Simulation summary

r2SCAN run on L21 Ni2NbAl finished: unit cell volume (Z = 4) = 210.2 Å³
MACE-MPA-0 (machine-learned potential) run on Lu6As2Sb3Bi [C2/m] finished: unit cell volume (24 atoms) = 640.1 Å³
SevenNet-l3i5 (machine-learned potential) run on ordered Si0.5Ge0.5 [Pm] finished: unit cell volume = 175.3 Å³, number of atoms in the cell = 8
HSE06+D3(BJ) run on ZnCdN4F4 [C2/m] finished: unit cell volume = 306.2 Å³, number of formula units Z = 2, volume per atom = 15.31 Å³
BEEF-vdW run on Ga2SnGeS6 [Fdd2] finished: unit cell volume = 4098 Å³, number of atoms in the cell = 160, volume per atom = 25.61 Å³
optB86b-vdW run on Pb3SSe2 [I4/mmm] finished: unit cell volume (12 atoms) = 338.2 Å³, volume per atom = 28.18 Å³
HSE06 run on HfRu5Si4 [P4/mmm] finished: unit cell volume (Z = 1) = 131.0 Å³
r2SCAN run on Co3Ni3Cu [P2/m] finished: unit cell volume (56 atoms) = 600.9 Å³